rhombohedral InSbSeTe2 (R3m) was studied in PBE+D3(BJ), where its volume of the conventional unit cell (hexagonal axes) equals 435.5 Å³ and its number of formula units Z equals 3.
Within LDA, rhombohedral calcium aluminum tin oxide (CaAl2SnO6) (R3) is found to have a cell volume V (hexagonal axes) of 301.0 Å³ and a number of atoms in the cell of 30.
Mg2Cd4S3Se3 (P2/m) was studied in r2SCAN, where its cell volume V equals 250.4 Å³ and its number of atoms in the cell equals 12.
MoCo (Pmma) was studied in r2SCAN, where its volume of the conventional unit cell equals 50.56 Å³ and its number of atoms in the cell equals 4.
Within MACE-MPA-0 (machine-learned potential), orthorhombic chromium zinc nitride (Cr2ZnN) (Cmcm) is found to have a volume of the conventional unit cell (Z = 4) of 176.9 Å³.
orthorhombic potassium lithium antimonide (KLi2Sb) (Pmmn) was studied in HSE06, where its volume of the conventional unit cell (Z = 2) equals 219.8 Å³.
tetragonal calcium scandium silver germanide (Ca2ScAg4Ge3) (P-4m2) was studied in r2SCAN, where its volume of the unit cell (10 atoms) equals 211.2 Å³.
Within r2SCAN, tetragonal WCu3 intermetallic (P4/mmm) is found to have a cell volume V of 50.69 Å³, a number of formula units Z of 1 and a volume per atom of 12.67 Å³.